Simulation summary

Within r2SCAN meta-GGA, orthorhombic Ga3GeY (Pnma, No. 62) is found to have a volume of the unit cell (Z = 4) of 424.6 Å³ and a volume per atom of 21.23 Å³. Within PET-OMAD-S (machine-learned potential), Sr2VN3 (C2/c) is found to have a cell volume V (Z = 8) of 750.9 Å³. trigonal HgTe2Zn (P3m1, No. 156) was studied in Stillinger-Weber (force field), where its volume of the conventional unit cell equals 123.5 Å³ and its number of formula units Z equals 1. Within DFT (PBEsol), tetragonal LaPt2Sn2 (P4/nmm, No. 129) is found to have a unit cell volume of 222.4 Å³, a number of formula units Z of 2 and a volume per atom of 22.24 Å³. Within r2SCAN meta-GGA, MoCr4GaSi2 (I4/mcm) is found to have a unit cell volume (32 atoms) of 443.2 Å³. Co2Ga3 (P-3m1) was studied in SevenNet-0 (machine-learned potential), where its unit cell volume (5 atoms) equals 68.53 Å³ and its volume per atom equals 13.71 Å³. Within MS0, hexagonal AlBaCu2 (P63/mmc, No. 194) is found to have a conventional cell volume (Z = 2) of 182.4 Å³ and a volume per atom of 22.80 Å³. trigonal O9Ru2Sr3Zn (P-3m1, No. 164) was studied in r2SCAN meta-GGA, where its cell volume equals 183.6 Å³, its number of formula units Z equals 1 and its volume per atom equals 12.24 Å³. La2ZnGe (Fm-3m) was studied in SevenNet-l3i5 (machine-learned potential), where its cell volume V (16 atoms) equals 420.9 Å³. Within r2SCAN meta-GGA, trigonal Hg5MgSe4Te2 (P3m1, No. 156) is found to have a cell volume (12 atoms) of 372.5 Å³ and a volume per atom of 31.04 Å³. Within PET-OMAD-S (machine-learned potential), tetragonal Pd2Ti (I4/mmm, No. 139) is found to have a unit-cell volume of 89.40 Å³ and a number of formula units Z of 2. HfSeS (P-3m1) was studied in r2SCAN meta-GGA, where its unit-cell volume equals 150.2 Å³ and its number of formula units Z equals 2. Within r2SCAN meta-GGA, β-vanadyl phosphate is found to have a unit cell volume of 333.5 Å³, a number of atoms in the cell of 28 and a volume per atom of 11.91 Å³. Within r2SCAN meta-GGA, monoclinic BeMn2SiTi2 (C2/m, No. 12) is found to have a conventional cell volume of 156.7 Å³, a number of formula units Z of 2 and a volume per atom of 13.06 Å³. bcc dysprosium was studied in r2SCAN meta-GGA, where its unit cell volume (2 atoms) equals 63.94 Å³. Within DFT (PBEsol), orthorhombic AsPSr4 (Cmcm, No. 63) is found to have a conventional cell volume (24 atoms) of 734.6 Å³ and a volume per atom of 30.61 Å³.